Simulation summary

r2SCAN run on orthorhombic PtSi, uniaxial strain ∥ [001]: +1% finished: longest distance from Si to its first shell of neighbours = 2.858 Å, mean transverse strain = -0.331 %
r2SCAN run on Si2CGe (space group Fmm2), -1.6% uniaxial strain along [001] finished: longest distance from Si to its first shell of neighbours = 1.921 Å, mean transverse strain = 0.382 %
r2SCAN run on MgSiO₃ (space group P2₁/c), biaxially strained by +3% in the (100) plane finished: longest distance from Si to its first shell of neighbours = 1.674 Å, strain normal to the (100) plane = -1.298 %